Computed values

## Cu3PS2Se2 (space group Pmn21), Sb substituting for Se (site 1 of 2), 1 in 8
r2SCAN+D4 results
remark: doubtful: the moment doesn't fit the electron count, so bands are partly filled on this k-mesh
total magnetic moment per cell: 0.852 Bohr magnetons
maximum local spin moment: 0.160 Bohr magnetons

## C6K2N6Pt (space group P-31m), Ga-on-C substitution, 1-in-18 replacement
DFT (PBEsol) results
total magnetic moment per cell: 1 Bohr magnetons
maximum local spin moment: 0.641 Bohr magnetons

## PtTe6V2, Sb-on-Te substitution (next to 1 Pt and 2 V) in a sheet, 1-in-18 replacement
DFT (r2SCAN) results
remark: doubtful
total magnetic moment per cell: 8.895 Bohr magnetons

## AgMnS4Zn2 (space group I-42m), Sb-on-S substitution, 1-in-16 replacement
hybrid DFT (HSE06) results
total magnetic moment per cell: 15 Bohr magnetons
maximum local spin moment: 4.147 Bohr magnetons

## K2Li2S4Th (space group C2/m), Ca-on-K substitution, 1-in-8 replacement
MS0 results
remark: doubtful: the moment doesn't fit the electron count, so bands are partly filled on this k-mesh
total magnetic moment per cell: 0.775 Bohr magnetons
maximum local spin moment: 0.185 Bohr magnetons

## BaO6RhTa (space group P312), Cl-on-O substitution, 16.7% Cl-doped
DFT (r2SCAN) results
total magnetic moment per cell: 1 Bohr magnetons
maximum local spin moment: 0.545 Bohr magnetons

## ilmenite cadmium metastannate, Au-on-Sn substitution, 1-in-8 replacement
revTPSS results
total magnetic moment per cell: 1 Bohr magnetons
maximum local spin moment: 0.336 Bohr magnetons

## benitoite-type BaO9Si4, Br-on-O substitution (2-fold site), 1-in-18 replacement
PBEsol+D3(BJ) results
total magnetic moment per cell: 1 Bohr magnetons
maximum local spin moment: 0.452 Bohr magnetons

## CuKMgS2 (space group P2/c), neutral vacant Cu site, 40-atom simulation cell
PBEsol+SOC results
total magnetic moment per cell: 1 Bohr magnetons
maximum local spin moment: 0.261 Bohr magnetons
magnitude of the largest atomic orbital magnetic moment: 0.004 Bohr magnetons

## AgBaNaS4Sn (space group I-4), neutral vacant Sn site, 32-atom simulation cell
PBEsol+SOC results
total magnetic moment per cell: 3.946 Bohr magnetons
maximum local spin moment: 0.280 Bohr magnetons
magnitude of the largest atomic orbital magnetic moment: 0.041 Bohr magnetons